Computed values

Compound  Space group  Method  Hydrogenic donor binding energy [meV]  Hydrogenic donor radius [Å]  ε_static (point-charge screening)
BiLaO2Te  I4mm, No. 107  r2SCAN+rVV10  1.2  97.4  63.8